CoP [Pnma] was studied in GGA-PBEsol, where its magnetic moment per atom equals 0.00 μB per atom.

Y2In3NpTe6 [C2/m] was studied in r2SCAN+rVV10, where its magnetic moment per atom equals 0.00 μB per atom.

Within r2SCAN+rVV10, CaLaNi [Immm] is found to have a magnetic moment per atom of 0.17 μB per atom.

monoclinic Ti<sub>2</sub>Se<sub>3</sub> [P2<sub>1</sub>/m, #11] was studied in r2SCAN meta-GGA, where its magnetic moment per atom equals 0.00 μB per atom.

monoclinic Ta<sub>2</sub>V<sub>4</sub>O<sub>9</sub> [C2/c, #15] was studied in r2SCAN+U, where its magnetic moment per atom equals 0.00 μB per atom.

Within r2SCAN+rVV10, triclinic C<sub>26</sub>H<sub>30</sub>Co<sub>2</sub>N<sub>16</sub>O<sub>6</sub> [P-1, #2] is found to have a magnetic moment per atom of 0.04 μB per atom.

tetragonal MnFeSn<sub>4</sub> (100) [I422, #97] (slab thickness = 12.9 Å) was studied in GGA-PBEsol, where its magnetic moment per atom equals 0.64 μB per atom.

rhombohedral RuGaCl<sub>6</sub> [R-3, #148] (ε<sub>biax</sub> = +3% in the (0001) plane) was studied in HSE06 hybrid DFT, where its magnetic moment per atom equals 0.12 μB per atom.

SrLaZnRuO6 [Pc] was studied in r2SCAN meta-GGA, where its magnetic moment per atom equals 0.00 μB per atom.

Within revPBE, SrMn2As2 [P-3m1] (remark: in its own antiferromagnetic order) is found to have a magnetic moment per atom of 0.00 μB per atom.

Co2SnGe [P21/c] was studied in r2SCAN meta-GGA, where its magnetic moment per atom equals 0.00 μB per atom.

Within r2SCAN meta-GGA, trigonal Ta<sub>3</sub>Co<sub>2</sub>Mo<sub>4</sub> [P-3m1, #164] (in the Ta<sub>3</sub>W<sub>2</sub>Mo<sub>4</sub> lattice) is found to have a magnetic moment per atom of 0.48 μB per atom.

CoNiSi [P63/mmc] (on the lattice of CoPdSi) was studied in r2SCAN meta-GGA, where its magnetic moment per atom equals 0.39 μB per atom.

Within r2SCAN+U, Sc3WO7 [C2221] is found to have a magnetic moment per atom of 0.00 μB per atom.

rhombohedral Sr<sub>3</sub>Fe<sub>2</sub>(SeO<sub>3</sub>)<sub>6</sub> [R-3c, #167] was studied in r2SCAN+U, where its magnetic moment per atom equals 0.00 μB per atom.

LaPS4 [I41/acd] was studied in r2SCAN meta-GGA, where its magnetic moment per atom equals 0.00 μB per atom.

monoclinic Nb<sub>4</sub>MnRu<sub>5</sub> [C2/m, #12] was studied in r2SCAN meta-GGA, where its magnetic moment per atom equals 0.28 μB per atom.

orthorhombic BaAg<sub>2</sub>SiS<sub>4</sub> [I222, #23] was studied in r2SCAN+rVV10, where its magnetic moment per atom equals 0.00 μB per atom.

Within r2SCAN+U, triclinic VSb<sub>3</sub>(PO<sub>4</sub>)<sub>6</sub> [P1, #1] is found to have a magnetic moment per atom of 0.06 μB per atom.

rhombohedral PbTi<sub>3</sub>O<sub>7</sub> [R-3m, #166] was studied in HSE06 hybrid DFT, where its magnetic moment per atom equals 0.00 μB per atom.

Within r2SCAN meta-GGA, orthorhombic NpPt [Cmcm, #63] is found to have a magnetic moment per atom of 0.00 μB per atom.

trigonal Ta<sub>2</sub>MoO<sub>6</sub> [P-31m, #162] was studied in r2SCAN+U, where its magnetic moment per atom equals 0.00 μB per atom.

tetragonal GeClF<sub>2</sub> [I4/mcm, #140] was studied in r2SCAN+rVV10, where its magnetic moment per atom equals 0.00 μB per atom.

Within r2SCAN+rVV10, rhombohedral Tl<sub>3</sub>Cr<sub>2</sub>O<sub>8</sub> [R-3m, #166] is found to have a magnetic moment per atom of 0.00 μB per atom.

Within HSE06 hybrid DFT, fluorite EuF<sub>2</sub> (remark: in its own antiferromagnetic order) is found to have a magnetic moment per atom of 0.00 μB per atom.

Hf3Ti9Sn3C8As3 [Pm] was studied in r2SCAN meta-GGA, where its magnetic moment per atom equals 0.00 μB per atom.

tetragonal Li<sub>4</sub>GeV<sub>2</sub>SiO<sub>10</sub> [P-4m2, #115] was studied in r2SCAN+U, where its magnetic moment per atom equals 0.00 μB per atom.

Ti3Co3Ge2Si [P-62m] was studied in GGA-PBEsol, where its magnetic moment per atom equals 0.03 μB per atom.

monoclinic Sc<sub>3</sub>MoN<sub>4</sub> [C2, #5] was studied in r2SCAN meta-GGA, where its magnetic moment per atom equals 0.00 μB per atom.

tetragonal Sr<sub>5</sub>BiNi<sub>2</sub>O<sub>10</sub> [I4/mmm, #139] was studied in r2SCAN+U, where its magnetic moment per atom equals 0.06 μB per atom.

GaV3O9 [C2/c] was studied in r2SCAN meta-GGA, where its magnetic moment per atom equals 0.00 μB per atom.

ZnGeC8O8N12H20Cl4 [P-1] was studied in HSE06+D3, where its magnetic moment per atom equals 0.00 μB per atom.